Computed values

A magnesium-on-cadmium antisite in cubic ordered Mg$_{0.125}$Cd$_{0.875}$Te [#216] (site 24g at 0.0 0.25 0.25, in the growth that favours it most) was studied in r2SCAN+rVV10 with HSE06 band edges, where its energy of defect formation with the Fermi level at the gap centre equals 0.00 eV. Within r2SCAN, monoclinic PbSn(PO$_4$)$_2$ [#14] is found to have a m$_h$* (3° from c) of 1.9 mₑ, a b-axis hole effective mass of 8.3 mₑ and a hole mass 3° off the bc-plane normal of 16 mₑ. Within r2SCAN, tetragonal intermetallic Ca$_6$CuZn [#139] is found to have an absolute value of the nuclear quadrupole coupling constant of zinc of 0.542 MHz and a highest Zn NQR frequency of 0.163 MHz. rhombohedral uranium plutonium nitride (UPuN$_2$) [#166] was studied in r2SCAN, where its N(E$_F$) with SOC equals 1.19 per eV per atom. NaCeCl4 [P-1] was studied in r2SCAN+U, where its electric field gradient V$_{zz}$ at Na equals -0.192 ×10²¹ V/m², its asymmetry parameter of the electric field gradient at Na equals 0.80, its absolute value of the nuclear quadrupole coupling constant of sodium equals 0.482 MHz and its highest Na NQR frequency equals 0.266 MHz. Within r2SCAN, orthorhombic ordered Ba$_{1.5}$Sr$_{1.5}$Au$_2$ [#38] is found to have a heat of formation of -0.66 eV/atom. Within r2SCAN+D3(BJ), monoclinic ordered Na$_{0.25}$Li$_{0.75}$Cl$_{0.5}$I$_{0.5}$ [#5] is found to have an electron effective mass of 0.41 mₑ. monoclinic Cu$_2$ZnI$_3$Cl [#8] was studied in GFN1-xTB (tight binding), where its bulk modulus K equals 31 GPa. ZrTi4Ru5 [P4/mmm] was studied in r2SCAN, where its number of 4d electrons per zirconium atom in filled states equals 3.0, its E$_F$-referenced center of mass of the occupied Zr 4d partial DOS equals -3.04 eV, its number of 3d electrons per titanium atom in filled states equals 2.7, its E$_F$-referenced center of mass of the occupied Ti 3d partial DOS equals -2.73 eV, its number of 4d electrons per ruthenium atom in filled states equals 7.4 and its E$_F$-referenced center of mass of the occupied Ru 4d partial DOS equals -2.98 eV. monoclinic intermetallic Sr$_3$Sc$_2$Bi$_4$ [#12] was studied in r2SCAN+rVV10, where its electron DOS effective mass equals 5.0 mₑ, its effective density of states in the conduction band at 300 K equals 2.8e+20 cm^-3, its energy separation to the next conduction band equals 0.13 eV, its hole eff. mass equals 1.4 mₑ, its hole density-of-states effective mass equals 2.4 mₑ and its N$_V$ (300 K) equals 9.6e+19 cm^-3. orthorhombic SnGeO [#40] was studied in r2SCAN+rVV10, where its heat of formation equals -0.74 eV/atom. Within N12, a neutral vacant nitrogen site (site 3 of 4) in orthorhombic ordered Sc$_{0.625}$In$_{0.375}$N [#47] (32-atom cell, from the pure elements) (remark: doubtful: it includes the strain energy of another functional's geometry) is found to have an E$_{form}$ of 2.02 eV. Within r2SCAN, MnAuCd [I4mm] is found to have a theoretical band-gap energy of 0.00 eV. A tungsten-on-terbium antisite in hexagonal Tb$_3$WO$_6$(BO$_3$) [#173] was studied in DD-RSH-CAM (remark: 4f levels left out), where its (3+/2+) CTL above the VBM equals 3.42 eV, its (3+/2+) CTL below the CBM equals 2.77 eV, its (2+/1+) CTL above the VBM equals 4.37 eV, its (2+/1+) CTL below the CBM equals 1.81 eV, its (1+/0) CTL above the VBM equals 4.50 eV and its (1+/0) CTL below the CBM equals 1.69 eV. zinc-blende CuCl [F-43m] was studied in HSE06, where its theoretical band-gap energy equals 2.41 eV. In experiments on it, the band gap is 3.4 eV (sphalerite, 4.2 K, direct). a rock-salt NbN (100)/hexagonal WB$_2$ (10-12) stack was studied in r2SCAN+rVV10, where its work per unit area to separate the interface into two free surfaces equals 3.48 J m-2, its shortest interatomic distance across the interface equals 2.12 angstrom and its work function difference (NbN minus WB$_2$) equals -1.49 eV. Within r2SCAN, tetragonal intermetallic Sc$_3$Ag$_2$Au [#123] is found to have an orbital-resolved DOS at E$_F$ for Sc 3d (eV⁻¹ per Sc atom) of 0.83, an orbital-resolved DOS at E$_F$ for Ag 4d (eV⁻¹ per Ag atom) of 0.063 and an orbital-resolved DOS at E$_F$ for Au 5d (eV⁻¹ per Au atom) of 0.085. Sc2NiIrGa4 [Amm2] was studied in r2SCAN, where its d$_{NN}$(Ni–Ga) equals 2.44 angstrom, its d$_{NN}$(Ir–Ga) equals 2.53 angstrom, its d$_{NN}$(Sc–Ni) equals 2.70 angstrom and its d$_{NN}$(Sc–Ir) equals 2.75 angstrom. Ba2BiAs2 [Immm] was studied in r2SCAN+rVV10, where its stiffness matrix element C$_{11}$ equals 66.2 GPa, its stiffness matrix element C$_{12}$ equals 41.9 GPa, its stiffness matrix element C$_{13}$ equals 33.1 GPa, its stiffness matrix element C$_{22}$ equals 70.2 GPa, its stiffness matrix element C$_{23}$ equals 14.9 GPa and its stiffness matrix element C$_{33}$ equals 93.7 GPa. tetragonal intermetallic CeRhIn$_5$ [#123] was studied in r2SCAN+D3, where its heat of formation equals -0.57 eV/atom. The (001) face of monoclinic Bi$_3$Te$_2$Se$_2$ [#12] (14.8 Å film) was studied in HSE06, where its DOS near E$_F$ (about ±0.2 eV) equals 0.323 states/eV per atom. orthorhombic Sc$_3$Ni$_4$Ge$_2$Si$_2$ [#71] was studied in r2SCAN, where its electric field gradient V$_{zz}$ at Ni equals -2.73 ×10²¹ V/m², its asymmetry parameter of the electric field gradient at Ni equals 0.48, its absolute value of the nuclear quadrupole coupling constant of nickel equals 10.7 MHz, its highest Ni NQR frequency equals 5.55 MHz, its electric field gradient V$_{zz}$ at Ge equals 9.51 ×10²¹ V/m² and its asymmetry parameter of the electric field gradient at Ge equals 0.18. Within r2SCAN+rVV10, ZrTa2S6 [C2/m] is found to have an rms Fermi velocity of 4.84 10⁵ m/s, a lowest intraband plasma frequency over all polarization directions of 1.36 eV, a ρλ product of 18.8 10⁻¹⁶ Ω m², a minimum ρλ over the transport axes of 11.4 10⁻¹⁶ Ω m², a resistivity × electron MFP, worst axis of 117.0 10⁻¹⁶ Ω m² and an a-axis plasma energy ħω_p of 3.92 eV. Within r2SCAN's bands fitted to HSE06's (with spin-orbit coupling), monoclinic KHf$_2$SbS$_6$ [#12] (temperature: 600, bands: hse06, doping: 21) is found to have a band gap E$_g$ used in the calculation (HSE06 including spin–orbit interaction, overlap counted as negative) of 2.36 eV.